{"formula": "Pd4Ca", "sg": "I4/m", "xc": "r2SCAN meta-GGA", "states at the Fermi level per eV per atom of its element (Ca 3d)": 0.047, "states at the Fermi level per eV per atom of its element (Pd 4d)": 0.37}
{"formula": "Ga2Co2Mn2TiZr", "sg": "P-4m2", "case": "SL with (m, n) = (1, 1)", "xc": "DFT (PBEsol)", "formation energy [eV/atom]": -0.31}
{"formula": "C14H14CdN4S2", "sg": "P21/c", "xc": "r2SCAN+rVV10", "field gradient Vzz (Cd) [×10²¹ V/m²]": 8.50, "field gradient's asymmetry (Cd)": 0.16, "field gradient Vzz (S) [×10²¹ V/m²]": 21.3, "field gradient's asymmetry (S)": 0.28, "quadrupole coupling size (S) [MHz]": 35.8, "highest NQR line (S) [MHz]": 18.1}
{"formula": "Al2TeS2", "sg": "Cc", "xc": "r2SCAN meta-GGA", "static dielectric constant": 8.6}
{"formula": "Ta2SrO6", "sg": "C2/m", "xc": "r2SCAN meta-GGA", "mean electron effective mass [m_e]": 1.15}
{"formula": "MoU3Rb2O12", "sg": "C2/m", "xc": "r2SCAN+U shifted to the HSE06 gap", "calculated onset above band gap [eV]": 0.46, "onset of direct absorption at 10 per μm [eV]": 3.37, "direct absorption at 589 nm [per μm]": 3.5, "efficiency of an ideal solar cell 0.5 μm thick by direct absorption [%]": 20.0}
{"formula": "In5AgSr6", "sg": "Cmmm", "xc": "r2SCAN meta-GGA", "colour CIELAB (L*)": 81, "colour CIELAB (a*)": 0.00, "colour CIELAB (b*)": 1, "colour CIELAB (C*)": 1}
{"formula": "AlCdAsSe", "sg": "R3m", "case": "magnesium-for-aluminum substitution (Mg_Al), defect formation energy minimized over growth conditions", "xc": "r2SCAN+rVV10 with HSE06 band edges", "formation energy with Fermi level at valence band top (charge 0) [eV]": 1.76, "formation energy with Fermi level at valence band top (charge -1) [eV]": 1.83}
{"formula": "Mg5O2Te3", "sg": "I-4m2", "xc": "HISS", "remark": "without LO-TO splitting", "highest zone-center phonon frequency [cm-1]": 483}
{"formula": "AlGa3Sb2As2", "sg": "Pmm2", "xc": "GW (G0W0 from HSE06)", "calculated band gap [eV]": 1.03}
{"formula": "Si(111)–Ni3Ge interface", "xc": "r2SCAN with HSE06 band edges", "electron barrier [eV]": 0.60, "hole barrier [eV]": 0.52}
{"formula": "B6O", "sg": "R-3m", "xc": "r2SCAN meta-GGA", "field gradient Vzz (O) [×10²¹ V/m²]": -14.5, "field gradient's asymmetry (O)": 0.00, "quadrupole coupling size (O) [MHz]": 9.00, "highest NQR line (O) [MHz]": 2.70}
{"formula": "CuY4S3", "sg": "Cmmm", "xc": "r2SCAN meta-GGA", "elastic constant (C44) [GPa]": 30.7, "elastic constant (C55) [GPa]": 73.9, "elastic constant (C66) [GPa]": 32.3}
{"formula": "O60Ga40 glass", "case": "phosphorus-for-gallium substitution (P_Ga)", "xc": "HSE06 hybrid DFT", "remark": "this method missed its lab check; a learned potential made the glass", "standard deviation over sites of the vertical level above valence band (charge 0 to +1) [eV]": 0.15, "standard deviation over sites of the vertical level above valence band (charge -1 to 0) [eV]": 0.35}
{"formula": "RhSeF", "sg": "P3m1", "case": "at 600 K", "xc": "r2SCAN+rVV10", "cubic forces at classical thermal displacements percent of harmonic": 22, "four phonon percent of heat carrying phonons scattering": 9, "tunnelling percent of conductivity": 1}
{"formula": "CaScSn", "sg": "P4/nmm", "xc": "r2SCAN meta-GGA", "reflectance (450 nm) [%]": 44, "reflectance (550 nm) [%]": 43, "reflectance (633 nm) [%]": 46, "reflectance (650 nm) [%]": 48}